Compound & Symmetry & System & Theory & Mean of the two principal surface stresses (tension positive) [N/m] \\
\hline
C8H18Cu3N12O6S2(001) surface & P-1, No. 2 & outermost layer H, subsurface H, H, C and N & r2SCAN+rVV10 & 0.0 \\
BaSe4SiSn(10-1) surface & P2_1/m, No. 11 & outermost layer Sn, subsurface Se & r2SCAN+rVV10 & 0.1 \\
Mg3Au & P-3c1 & (0001) surface, ending in 3 Mg over Mg & r2SCAN & 1.3 \\
La21Fe8C12Bi7 & Fm-3m & (110) surface, ending in 2 Bi over 2 La and 4 La & r2SCAN & 0.7 \\
Hf3BN2 & Immm & (001) surface, ending in HfN over HfB & r2SCAN & 1.1 \\
orthorhombic PdSn(101) surface & - & outermost layer Sn, subsurface Pd2Sn & r2SCAN & 1.7 \\
Sb2Sc3Se(001) surface & Immm, No. 71 & outermost layer half a layer of ScSe, subsurface Sc & r2SCAN & 0.4 \\
FeCr2S4 & C2/m & (100) surface, ending in half a plane of Fe over 2 S & r2SCAN & -0.3 \\